First-principles data

Formula	Space group	Case	Functional	Remark	Result
Ni(O2)2F2	Pca21	(110) surface, ending in O over O and O, from the bulk band edges	r2SCAN+rVV10	-	valence band maximum below the vacuum level 7.21 eV
C12H24Br2FeN24O6	P-1	-	HSE06	-	calculated VBM–CBM gap 1.91 eV
CaSc2Si2	P4/mbm	-	r²SCAN	-	calculated VBM–CBM gap 0.00 eV
Ti5Cu3	Im-3m	-	LDA	-	mean atomic volume 13.9 Å³/atom
Cu2CdSiTeSe3	Cm	-	strained cells' levels (r2SCAN, without spin-orbit coupling)	-	hole deformation potential 1.7 eV
(103) ordered Sb2Se1.5S1.5 surface	P2_1/m	outermost layer Se, subsurface S (out of SbS2), SbSe, 2 Sb, SbS (out of SbS2) and Se, from the bulk band edges	HSE06	-	valence band maximum below the vacuum level 5.76 eV
NbOI2	C2	at 600 K	r2SCAN+rVV10	-	cubic anharmonic force as a percentage of the harmonic force at classical thermal displacements 25; four-phonon percentage of the total scattering rate of heat-carrying phonons 16; percentage of κ_lat carried by phonon coherences 3
SnGe7Si4	P1	-	PBEsol	-	lowest zone-centre optic mode frequency (negative when imaginary) 60.21 cm⁻¹
Ba4Ti3O10	Fmm2	holes in the valence band	r2SCAN with spin–orbit coupling	-	largest ratio of power factor to scattering time at room temperature 18 ×10¹⁰ W/(m K² s); largest ratio of power factor to scattering time at 600 K 28 ×10¹⁰ W/(m K² s); largest ratio of power factor to scattering time at 900 K 34 ×10¹⁰ W/(m K² s)
AgAlSeS	Cc	Ag vacancy (V_Ag), in the growth that favours it most	r2SCAN with HSE06 band edges	further charges may be stable	E_form (EF at midgap) 0.01 eV
AlB2N3	Cmc2_1	+3% biaxial strain in the (001) plane	r²SCAN	-	lowest zone-centre optic mode frequency (negative when imaginary) 218.3 cm⁻¹; lattice thermal conductivity at room temperature, averaged over x, y and z 61.23 W/(m K); κl,avg (300 K, no isotope scattering) 63.09 W/(m K)
Mg3Zn2Cu	Cmmm	-	r²SCAN	-	lowest zone-centre optic mode frequency (negative when imaginary) 22.40 cm⁻¹
K2ZnCoF6	Fm-3m	-	r2SCAN+U	-	energy above the hull (EAH) 2 meV atom⁻¹; calculated density 3.94 g/cm^3
ZrNiRu2B	P4/mmm	-	r2SCAN with spin–orbit coupling	-	μ₀M_spin 0.16 T
(001) Tm2O2Te surface	I4/mmm	-	r²SCAN	-	surface formation energy 0.70 J/m^2
Ti2Pt8Ge	Immm	-	r²SCAN	-	resistivity × MFP, worst axis 72.1 ×10⁻¹⁶ Ω m²
Ta3Mo3Pt2	R32	-	SG4	doubtful	excess enthalpy over a mechanical mixture of Pm-3n Mo3Pt and Pm-3n Ta3Pt -45.73 meV atom⁻¹
LiLaPaN3	Cmcm	-	r2SCAN shifted to the HSE06 gap	-	real part of the refractive index for E ∥ a at 589 nm 3.06; b-axis refractive index at 589 nm 2.84; n (E ∥ c, λ = 589 nm) 2.72
PdSn5As4	I4/mmm	-	r²SCAN	-	E_f -0.07 eV atom⁻¹
tetragonal tungsten bronze K2LaNb5O15	P4/mbm	-	r²SCAN	-	absolute value of the nuclear quadrupole coupling constant of lanthanum 5.39 MHz; highest ν_NQR(La) 1.15 MHz
Ni11Sb	P-3m1	double counting: fixed, bands: r2scan, kelvin: 600	r2SCAN+DMFT at 600 K with a fixed double counting	-	magnetic-ion share of the DMFT DOS at the gap edge where that share is smaller (0 if gapless or if a wide band sets the gap) 0.00 %
Rb2CaNpTe4	P2/m	-	r2SCAN+rVV10	-	number of 4p electrons per rubidium atom in filled states 6.0; occupied Rb 4p band centre relative to the VBM -11.10 eV; number of 6d electrons per neptunium atom in filled states 2.3; number of 5f electrons per neptunium atom in filled states 4.0; occupied Np 5f band centre relative to the VBM -1.16 eV; number of 5s electrons per tellurium atom in filled states 1.8
Ce3Al	P63/mmc	-	PBEsol	-	Ce spin magnetic moment ms 0.00 Bohr magnetons
Mn2PtAu4	C2/m	-	r²SCAN	-	average QTAIM atomic volume of Mn 10.9 Å^3; average QTAIM atomic volume of Pt 18.6 Å^3; average QTAIM atomic volume of Au 18.7 Å^3